We ran r2SCAN meta-GGA on Rb2Na2BaF7 (C2/m) and found that its magnitude of the VBM offset between spin channels is 0.02 eV.